First-principles data

## Co2PtNi in Cmmm, #65
DFT-PBEsol results
cell volume V (8 atoms): 94.72 Å³

## V3Cr2Al in P4/mmm, #123
hybrid DFT (HSE06) results
cell volume V: 76.06 Å³
number of atoms in the cell: 6

## Pd6Ge2S in P-62m
WC results
cell volume V: 132.5 Å³
number of formula units Z: 1

## CuC5O2N2H3Br in Pmc2_1, #26
r²SCAN+rVV10 results
cell volume V (28 atoms): 334.6 Å³
volume per atom: 11.95 Å³

## Ni8Ga2Sb in C2/m, #12
DFT-PBEsol results
cell volume V (22 atoms): 256.4 Å³

## CuHfP2 in P4/nmm, #129
vdW-DF-cx results
cell volume V: 116.6 Å³
number of atoms in the cell: 8
volume per atom: 14.57 Å³

## Ca3MnN3 in P6_3/m, #176
DFT (r2SCAN) results
cell volume V: 222.3 Å³
number of atoms in the cell: 14

## ScNbO4 in C2/m, #12
DFT-PBEsol results
cell volume V (24 atoms): 326.3 Å³
volume per atom: 13.60 Å³

## GdAgOSe in P4/nmm, #129
DFT-PBEsol results
cell volume V (8 atoms): 143.1 Å³
volume per atom: 17.88 Å³

## ZrWO5 in I4mm
DFT-PBEsol results
cell volume V (14 atoms): 272.8 Å³

## AuSbSn in R-3m
DFT-PBEsol results
cell volume V (hexagonal axes, 18 atoms): 461.2 Å³

## Ga7N2P4As in R3m, #160
GFN1-xTB (tight binding) results
cell volume V (hexagonal axes, 42 atoms): 844.0 Å³
volume per atom: 20.09 Å³